Simulation summary

Ag5PdAl (P1) by EAM (force field) => conventional cell volume (7 atoms) 115.7 Å³
Ag4AuSnSb2 (P-4m2, tetragonal) by PET-MAD-S 1.6 (machine-learned potential) => conventional cell volume 165.3 Å³, number of atoms in the cell 8
Zn3CdHg6S2Te8 (Cm, monoclinic) by r2SCAN => conventional cell volume 1254 Å³, number of atoms in the cell 40
BaSi2TeO8 (C2/m) by r2SCAN => conventional cell volume 339.1 Å³, number of atoms in the cell 24
zinc blende cadmium telluride by PBEsol => conventional cell volume (Z = 4) 275.0 Å³, volume per atom 34.37 Å³
cotunnite-type calcium chloride by HSE06 => conventional cell volume 287.5 Å³, number of atoms in the cell 12
Al6AsP2Sb3 (P31m, trigonal) by SevenNet-0+D3(BJ) (machine-learned potential) => conventional cell volume (Z = 1) 295.0 Å³
Pt3NiGe4 (Pm) by PBEsol => conventional cell volume 123.6 Å³, number of formula units Z 1
In5PBi2Sb2 (R3m) by HSE12s => conventional cell volume (hexagonal axes) 1027 Å³, number of atoms in the cell 30
NaAsTe2 (C2, monoclinic) by r2SCAN+rVV10 => conventional cell volume (16 atoms) 481.0 Å³
TiNbC2 (R-3m, rhombohedral) by PBEsol => conventional cell volume (hexagonal axes) 125.5 Å³, number of formula units Z 3
CsK5Sb2 (P3m1, trigonal) by LDA => conventional cell volume 321.2 Å³, number of formula units Z 1
Sn4GeSe10 (P-3m1) by MACE-MPA-0+D3(BJ) (machine-learned potential) => conventional cell volume (15 atoms) 374.3 Å³
Pd4Ni3Ga (I4/mmm, tetragonal) by MACE-MPA-0 (machine-learned potential) => conventional cell volume 217.6 Å³, number of formula units Z 2, volume per atom 13.60 Å³
Mn7Si3O14 (P2_1, monoclinic) by r2SCAN => conventional cell volume 541.0 Å³, number of atoms in the cell 48
Ba3ZnP3 (Cmce, orthorhombic) by r2SCAN+rVV10 => conventional cell volume (Z = 8) 1686 Å³